Computed values

Calculations on CaSnS2F (P4/nmm) (at 300 K) with r²SCAN+rVV10 yield a 50% thermal conductivity accumulation frequency of 91 cm-1 and a 90% thermal conductivity accumulation frequency of 213 cm-1.
Calculations on Mo$_3$As$_2$P (No. 190) with PET-OMat-S (machine-learned potential) yield an atomic volume of 16 Å^3/atom.
Calculations on Ba$_2$Se$_7$O$_{16}$ (No. 1) with DFT (r2SCAN) yield a crystal density of 3.93 g/cm3, a decomposition energy ΔE$_d$ (compound minus competing phases) of 40 meV atom⁻¹ and an E$_{coh}$ of 3.92 eV atom⁻¹.
Calculations on CaFe$_2$C$_2$ (No. 70) with DFT (r2SCAN) (remark: metallic, and in good metals electrons carry most of the heat) yield a ratio of bulk to shear moduli (K/G) of 2.20, a longitudinal acoustic velocity of 7.94 km/s, a shear-wave speed c$_s$ of 4.22 km/s, a Debye sound velocity v$_D$ of 4.72 km/s, a Debye temp. of 632 K and a minimum lattice thermal conductivity of 1.8 W/m·K.